Computed values

r2SCAN predicts that SrFeN2 (P-1) has a shear modulus of 26 GPa and a Young's modulus (Y) of 70 GPa.

r²SCAN+rVV10 shifted to the HSE06 gap predicts that LiRuCl2F4 (P-421m, tetragonal) has a calculated absorption threshold measured from the band-gap energy of 0.04 eV, a direct absorption onset at α = 10 μm⁻¹ of 2.33 eV, a direct optical absorption coefficient α at λ = 589 nm of 0.00 per μm and a photovoltaic efficiency limit of a 0.5 μm film from direct optical transitions of 18.0 %.

r2SCAN gives Zr6Ru5Cu intermetallic (Immm, orthorhombic) an electric field gradient V_zz at Cu of 0.94 ×10²¹ V/m², an EFG asymmetry (Cu) of 0.06, a Cu NQCC (absolute value) of 5.00 MHz and a highest nuclear quadrupole resonance frequency of copper of 2.50 MHz.

r²SCAN+rVV10 shifted to the HSE06 gap predicts that C12H26Cl4N2O2Pt (P-1, triclinic) has a direct absorption onset at α = 1 μm⁻¹ of 3.83 eV, a calculated absorption threshold measured from the band-gap energy of 0.24 eV, a direct absorption onset at α = 10 μm⁻¹ of 4.34 eV, a direct optical absorption coefficient α at λ = 589 nm of 0.00 per μm and a photovoltaic efficiency limit of a 0.5 μm film from direct optical transitions of 0.3 %.

r²SCAN+SOC gives electron transport in PuBr3-type neodymium(III) bromide a Seebeck coefficient α for a doping density of 1e+18/cm³ at 300 K of -507 uV/K, a Seebeck coefficient α for a doping density of 1e+19/cm³ at 300 K of -310 uV/K, a Seebeck coefficient α for a doping density of 1e+20/cm³ at 300 K of -131 uV/K and a Seebeck coefficient α for a doping density of 1e+21/cm³ at 300 K of -35 uV/K.

PBEsol on HSE06 bands+SOC predicts that hole carriers in chalcopyrite AGS (remark: The power factor isn't converged with the carriers' mesh of wavevectors) has a conductivity effective mass m*_a (300 K) of 1.3 mₑ and an inertial (conductivity) effective mass parallel to c at 300 K of 0.71 mₑ.

r²SCAN+SOC gives hole carriers in CaBiGaB2O7 (Cmm2, orthorhombic) a Seebeck coefficient α for a doping density of 1e+18/cm³ at 300 K of 656 uV/K, a Seebeck coefficient α for a doping density of 1e+19/cm³ at 300 K of 458 uV/K, a Seebeck coefficient α for a doping density of 1e+20/cm³ at 300 K of 264 uV/K and a Seebeck coefficient α for a doping density of 1e+21/cm³ at 300 K of 96 uV/K.

r2SCAN predicts that LaYNi2Si4 (lanthanum yttrium nickel silicide) (Amm2, orthorhombic) has a Drude plasma energy ħΩ_p of 4.39 eV, a Fermi velocity v_F (rms) of 5.87 ×10⁵ m/s, a ρλ of 15.8 ×10⁻¹⁶ Ω m², a lowest plasma frequency ω_p of 3.46 eV, a largest intraband plasma frequency of 4.88 eV and a best-axis ρλ of 13.0 ×10⁻¹⁶ Ω m².

r2SCAN predicts that RbPaPuO6 (rubidium protactinium plutonium oxide) (Imma, orthorhombic) has a Rb 4p electron count per atom (filled states) of 6.0, a Rb 4p-band center vs. VBM (occupied states) of -10.63 eV, a Pa 6d electron count per atom (filled states) of 1.5, a Pa 6d-band center vs. VBM (occupied states) of -3.86 eV, a Pa 5f electron count per atom (filled states) of 1.5 and a Pa 5f-band center vs. VBM (occupied states) of -2.62 eV.

r2SCAN gives Sr3AuSn3 intermetallic (C2/m, monoclinic) a ρλ along the worst axis of 89.4 ×10⁻¹⁶ Ω m².

r2SCAN predicts that BiAlIrO6 (bismuth aluminum iridium oxide) (P-31c, trigonal) has an average phonon frequency of the Bi atoms of 88 cm^-1, an average phonon frequency of the Al atoms of 389 cm^-1, an average phonon frequency of the Ir atoms of 201 cm^-1 and an average phonon frequency of the O atoms of 446 cm^-1.

r²SCAN shifted to the HSE06 gap predicts that Ba3AlHO4 (Pnma, orthorhombic) has a static index of refraction (electronic only) of 1.88, an ε_∞ of 3.55, a real part of the complex refractive index at 589 nm of 1.92, a static electronic birefringence of 0.020, a birefringence at 589 nm of 0.021 and an Abbe coefficient of 34.

r2SCAN predicts that ErZn3 intermetallic (Pnma, orthorhombic) has a L* (CIELAB colour) of 79, an a* value of 2, a CIELAB b* of 0.00 and a C*_ab of 2.

r2SCAN gives Ba3SrIr2O9 (P-3m1) a V/N of 14.7 Å3/atom.

r2SCAN gives Na10YbSn12 intermetallic (I-43m, cubic) a pressure derivative of the band gap of 17.2 meV/GPa, a calculated volumetric deformation potential of the energy gap of -0.41 eV, a calculated change in the smallest direct energy gap per unit volumetric strain of -0.41 eV and a bulk modulus of elasticity of 23.8 GPa.

r²SCAN+rVV10 predicts that PuHBr2 (P63/mmc, hexagonal) has a m_e* of 29.00 mₑ.

r²SCAN+rVV10 and r²SCAN gives Ag3TaSe3S (R3m, rhombohedral) a Fröhlich coupling constant α for electrons of 0.231, a binding energy of the electron polaron of 6.1 meV, an electron polaron effective mass of 0.59 mₑ, a hole Fröhlich coupling constant of 0.255, a h⁺ polaron binding energy of 6.8 meV and a hole polaron effective mass of 0.72 mₑ.

HSE06+SOC predicts that hole carriers in Ba2BiInSe5 (barium bismuth indium selenide) (Cmc21, orthorhombic) has a Seebeck coefficient α for a doping density of 1e+18/cm³ at 300 K of 526 uV/K, a Seebeck coefficient α for a doping density of 1e+19/cm³ at 300 K of 332 uV/K, a Seebeck coefficient α for a doping density of 1e+20/cm³ at 300 K of 158 uV/K and a Seebeck coefficient α for a doping density of 1e+21/cm³ at 300 K of 28 uV/K.

HSE06 gives YAm5N6 (C2/m) a calculated band-gap energy of 0.00 eV.

r²SCAN+SOC predicts that Ti3Ru2 intermetallic (P4/mmm, tetragonal) has a DOS within ~0.4 eV of E_F of 0.552 states/eV per atom.

r2SCAN predicts that Mg2Co3CuO6 (magnesium cobalt copper oxide) (Pm, monoclinic) (remark: not the ground state; doubtful) has a DOS within ~0.4 eV of E_F of 0.391 states/eV per atom.

r²SCAN+U shifted to the HSE06 gap gives Sr6CoRu2O12 (C2/m) a static index of refraction (electronic only) of 2.43, an ε_∞ of 5.90, a real part of the complex refractive index at 589 nm of 3.01, a static electronic birefringence of 0.262, a birefringence at 589 nm of 1.544 and a direct absorption onset at α = 1 μm⁻¹ of 1.76 eV.

r2SCAN predicts that Fe2CoSi (iron cobalt silicide) (Pmmm, orthorhombic) has a reflectance at 450 nm of 50 %, a reflectance at 550 nm of 52 %, a reflectance at 633 nm of 56 % and a reflectance at 650 nm of 56 %.

r2SCAN predicts that Sc2MgGa9 intermetallic (P4/mmm, tetragonal) has a 3d-projected local density of states at the Fermi level per eV per scandium atom of 0.57, a 4s-projected local density of states at the Fermi level per eV per gallium atom of 0.13 and a 4p-projected local density of states at the Fermi level per eV per gallium atom of 0.26.

r²SCAN+rVV10 predicts that N2H7I (Pbcn, orthorhombic) has a Bader volume averaged over N sites of 18.3 Å^3, a Bader volume averaged over H sites of 3.7 Å^3 and a Bader volume averaged over I sites of 57.9 Å^3.

r²SCAN+U predicts that Mn2FeMoO6 (manganese iron molybdenum oxide) (P1, triclinic) has a shear modulus of 62.1 GPa, a Young's modulus (Y) of 165 GPa, a Poisson coefficient of 0.33, a crystallographic density D_x of 5.38 g/cm³, a bulk modulus of elasticity of 157 GPa and a universal anisotropy index (5G_V/G_R + K_V/K_R − 6) of 0.35.

HSE06+SOC gives holes in Y2MgPtO6 (P21/c) a maximum power factor divided by relaxation time at 300 K of 5.5 ×10¹⁰ W/(m K² s), a maximum power factor divided by relaxation time at 600 K of 11 ×10¹⁰ W/(m K² s) and a maximum power factor divided by relaxation time at 900 K of 13 ×10¹⁰ W/(m K² s).

r²SCAN shifted to the HSE06 gap+SOC gives Bi3ScS6 (bismuth scandium sulfide) (P21/m, monoclinic) a refractive index n along [010] at λ = 589 nm of 4.06, a refractive index at 589 nm in a direction 31° from the a axis of 4.16 and a principal refractive index at 589 nm (axis inclined 18° to c) of 4.29.

HSE06 predicts that CsLi2(OH)3 (P21/m, monoclinic) has a calculated smallest direct gap of 6.15 eV and a calculated E_g^SOC of 6.14 eV.

r2SCAN predicts that CsCdBr2Cl (P4/mmm, tetragonal) has a crystallographic density D_x of 4.52 g/cm³, an energy relative to competing phases of 20 meV atom⁻¹ and an E_coh per atom of 2.72 eV/atom.

vdW-DF3-opt2 gives SrCaCo4N4 (strontium calcium cobalt nitride) (I422, tetragonal) a calculated band-gap energy of 0.00 eV.

r2SCAN predicts that BaSrGa2 intermetallic (P4/mmm, tetragonal) has a heat of formation of -0.39 eV/atom.